Simulation summary

Na2Sc2HfSe6 [C2/m] / r2SCAN+rVV10 / ΔE(VB1–VB2): 0.00 eV
LaPr2N3 [Immm] / r2SCAN / ΔE(VB1–VB2): 0.00 eV
Sr2ThS4 [Pbam] / r2SCAN+rVV10 / ΔE(VB1–VB2): 0.00 eV
BaCaGaF7 [P2/c] / r2SCAN / ΔE(VB1–VB2): 0.00 eV
CaMgAsBr [R-3m] / r2SCAN+rVV10 / ΔE(VB1–VB2): 0.00 eV
TaO2(OH) [P1] / r2SCAN / ΔE(VB1–VB2): 0.46 eV
K2Pt(IO3)6 [R-3] / r2SCAN / ΔE(VB1–VB2): 0.00 eV
Tl2CaTa2O7 [C2/m] / r2SCAN+rVV10 / ΔE(VB1–VB2): 0.14 eV